First-principles data

Crystal & Space group & Functional & Remark & Result \\
\hline
MgCr2Se4 & Fd-3m & MACE-MPA-0 (machine-learned potential) & - & volume of the conventional unit cell (Z = 8) 1253 Å³ \\
CoRh & Pnma & r²SCAN & - & cell volume V 100.8 Å³; number of atoms in the cell 8 \\
monoclinic O$_6$P$_2$Zn & C2/c & RPBE & - & volume of the conventional unit cell (Z = 4) 444.9 Å³ \\
monoclinic MgSeTe$_3$Zn$_3$ & Cm & PBEsol & - & volume of the conventional unit cell (16 atoms) 442.6 Å³ \\
monoclinic Ba$_2$LaO$_6$Ta & C2/m & HSE06 & - & volume of the conventional unit cell (Z = 2) 321.5 Å³; volume per atom 16.08 Å³ \\
tetragonal MoNbSi$_5$Ti & P4/mmm & PBEsol & - & unit-cell volume (8 atoms) 114.1 Å³ \\
tetragonal FeMnTi$_2$ & P4/mmm & r²SCAN & - & unit-cell volume 52.12 Å³; number of formula units Z 1; volume per atom 13.03 Å³ \\
monoclinic As$_2$Se$_3$ & C2/m & HSE06+D3 & - & unit cell volume (20 atoms) 482.9 Å³; volume per atom 24.15 Å³ \\
trigonal HfO$_6$VW & P312 & rMS-RPBEl & not the ground state & unit-cell volume (Z = 1) 101.5 Å³ \\
CdZnGe2O6 & C2/c & HSE06 & - & cell volume 482.4 Å³; number of atoms in the cell 40 \\
triclinic Bi$_4$Cu$_2$Sn$_2$Sr & P1 & r²SCAN & - & unit-cell volume (Z = 8) 2159 Å³ \\
tetragonal ClI$_4$Nb & I4 & r2SCAN+rVV10 & - & cell volume (12 atoms) 460.6 Å³ \\
orthorhombic Ge$_4$Ni$_4$Zr$_3$ & Immm & PET-OMat-S (machine-learned potential) & - & volume of the conventional unit cell 335.2 Å³; number of formula units Z 2; volume per atom 15.23 Å³ \\
Ni5Se8 & F-43m & r2SCAN+rVV10 & - & cell volume (Z = 4) 950.6 Å³ \\
hexagonal GeMn$_2$Ni$_3$ & P6$_3$/mmc & r2SCAN+rVV10 & - & unit cell volume 147.7 Å³; number of atoms in the cell 12 \\
Pb6S5Se & P-3m1 & PBEsol & - & cell volume 313.7 Å³; number of atoms in the cell 12 \\
orthorhombic Hf$_3$Ni$_2$Ta & Fmm2 & SevenNet-l3i5 (machine-learned potential) & - & unit-cell volume (24 atoms) 414.6 Å³ \\
trigonal Li$_2$RuTe$_2$ & P-3m1 & r2SCAN+rVV10 & - & cell volume V (5 atoms) 99.95 Å³ \\
hexagonal Sr & P6$_3$/mmc & r²SCAN & - & unit-cell volume (4 atoms) 227.3 Å³ \\
monoclinic C$_6$H$_8$BrNO & P2$_1$/c & r2SCAN+rVV10 & - & unit cell volume (Z = 4) 714.0 Å³ \\
tetragonal In$_3$Rb$_2$ & I4/mmm & r2SCAN+rVV10 & - & unit cell volume (20 atoms) 741.4 Å³ \\
tetragonal Cu$_2$GaInTe$_4$ & I-4 & r²SCAN & - & unit cell volume 461.0 Å³; number of atoms in the cell 16 \\
La6FeAl2 & P-62m & r²SCAN & - & cell volume 274.8 Å³; number of formula units Z 1; volume per atom 30.53 Å³ \\
Mn3Al2Si3O12 & Ia-3d & RPBE & - & volume of the conventional unit cell (160 atoms) 1659 Å³ \\